First-principles data

HSE gives Co2NiGe2 [R3m] (at 12 GPa) a calculated band gap of 0.0 eV.

r²SCAN+rVV10 predicts that the (100) surface of Fr4SnTe4 [P-421c] has a surface energy of 0.2 J/m².

HSE06 + SOC predicts that electrons in the conduction band of AgGaTe4Zn2 [I-42m] has a highest power factor over relaxation time (with a coefficient of at least 100 microvolt per K, 300 K) of 1.3 ×10¹⁰ W/(m K² s) and a highest power factor over relaxation time (with a coefficient of at least 100 microvolt per K, 600 K) of 3.6 ×10¹⁰ W/(m K² s).

r²SCAN+rVV10 predicts that MoS4Ta [Pm] has a field gradient Vzz (Ta) of -17.0 ×10²¹ V/m², a field gradient's asymmetry (Ta) of 0.00, a quadrupole coupling size (Ta) of 1304 MHz, a highest NQR line (Ta) of 279 MHz, a field gradient Vzz (Mo) of -6.54 ×10²¹ V/m² and a field gradient's asymmetry (Mo) of 0.10.

r²SCAN predicts that AgAu2F8 [P21/c] has an elastic constant (C11) of 29.9 GPa, an elastic constant (C12) of 13.3 GPa, an elastic constant (C13) of 16.3 GPa, an elastic constant (C22) of 46.5 GPa, an elastic constant (C23) of 16.5 GPa and an elastic constant (C33) of 56.5 GPa.

r²SCAN+rVV10 predicts that RbNa2Te4 [C2/c] has a mean Bader basin volume (Rb) of 29.8 Å³, a mean Bader basin volume (Na) of 9.8 Å³ and a mean Bader basin volume (Te) of 45.2 Å³.

r²SCAN+rVV10 predicts that CrK3Pu3S8 [R-3m] has a states at Fermi level with spin-orbit coupling of 0.61 per eV per atom.

HSE gives AlAuPdZr [F-43m] a calculated band gap of 0.0 eV.

r²SCAN+rVV10 predicts that BaBiSc [I4/mmm] has a states at the Fermi level of 0.62 per eV per atom.

r²SCAN0 gives Ga4O9Sr3 [P-1] a net moment of 0.0 μB per atom.

r²SCAN predicts that CsSnTl3 [Cmcm] has an energy of formation of -0.1 eV per atom.

r²SCAN+U, at the ground state's structure predicts that Cs8F14H8La4Na4O [Pmm2] has an estimated depth of Ce³⁺'s 5d level below the conduction band of 0.58 eV.

HSE06 + SOC predicts that electrons in Sr3Ge2N2 [P21/m] has a highest power factor over relaxation time (300 K) of 0.082 ×10¹⁰ W/(m K² s), a highest power factor over relaxation time (600 K) of 0.36 ×10¹⁰ W/(m K² s) and a highest power factor over relaxation time (900 K) of 0.90 ×10¹⁰ W/(m K² s).

r²SCAN predicts that La3NiWO6S3 [P63/m] has a quadrupole coupling size (O) of 2.29 MHz, a highest NQR line (O) of 0.611 MHz, a field gradient Vzz (S) of 10.5 ×10²¹ V/m², a field gradient's asymmetry (S) of 0.96, a quadrupole coupling size (S) of 17.7 MHz and a highest NQR line (S) of 10.1 MHz.

HSE predicts that iron phosphate [I-4] has a calculated least direct gap of 4.52 eV.

r²SCAN+U gives Bi2NiO6Sc [Pc] a bulk modulus of 140 GPa.

GGA-PBEsol gives AgBa2FeO6 [Fm-3m] (remark: not the ground state) a longitudinal speed of sound in a polycrystal of 5.462 km/s, a transverse speed of sound in a polycrystal of 2.956 km/s and an elastic Debye temperature of 419.9 K.

r²SCAN+rVV10 gives Tl2Ce2MnS6 [C2/m] an energy above hull of 86 meV/atom, a cohesive energy of 4.59 eV/atom, a density of 5.22 g/cm³ and a formation energy with spin-orbit coupling of -1.355 eV/atom.

r²SCAN shifted to the HSE06 gap gives Cu3Er2S5Tl [Cmcm] a refractive index at long wavelengths of 2.73, an electronic permittivity of 7.46, a refractive index at 589 nm of 2.98, a birefringence at long wavelengths of 0.102, a birefringence at 589 nm of 0.165 and an onset of direct absorption at 1 per μm of 2.70 eV.

r²SCAN predicts that AlMo2Sc [F-43m] has a plasma frequency of 0.76 eV, a rms Fermi velocity of 3.66 ×10⁵ m/s and a resistivity times mean free path of 350 ×10⁻¹⁶ Ω m².

r²SCAN predicts that Ca2O12Si4Zr [P21/m] has a shear modulus of 48.2 GPa, a Young's modulus of 123 GPa, a Poisson ratio of 0.28, a density of 3.09 g/cm³, a hydrostatic bulk modulus of 91.1 GPa and a universal anisotropy index of 0.33.

HSE predicts that Al4Pd5Y [P4/mmm] (+1.5% axial strain along [100] at fixed cross-section) (remark: doubtful: differences from other cells or methods may come from unequal k-meshes, smearings or other settings) has an energy relative to the unstrained cell of 1.812 meV/atom and a uniaxial stress, positive in tension of 2.144 GPa.

r²SCAN predicts that Ge incorporated on the C sublattice (Ge_C) in Au3C6KN6Ni [P312] (1 in every 12 substituted) has a calculated widest gap near the Fermi level of 1.655 eV and a calculated gap between filled and empty levels of 1.655 eV.

GGA-PBEsol predicts that FePt2 [I4/mmm] has an electron phonon coupling lambda (carriers by spin, minority) of 0.44 and a transport electron phonon coupling (carriers by spin, minority) of 0.46.